First-principles data

Within r²SCAN, Ce<sub>2</sub>O(PO<sub>4</sub>)<sub>2</sub> (Cmce) is found to have a Ce 5d orbital occupancy per atom of 1.3, a Ce 5d-band center vs. VBM (occupied states) of -2.99 eV, a Ce 4f orbital occupancy per atom of 0.9, a Ce 4f-band center vs. VBM (occupied states) of -1.28 eV, a P 3p orbital occupancy per atom of 1.0 and a P 3p-band center vs. VBM (occupied states) of -4.68 eV.